{"compound": "monoclinic Hg3MgO2S2", "space_group": "C2", "method": "MACE-MPA-0+D3(BJ) (machine-learned potential)", "bulk elastic modulus [GPa]": 68}